As4BeSi2Zn [I-4], (100)-oriented surface / DFT-r2SCAN / adsorption energy of intact NH3 (r²SCAN): -1.28 eV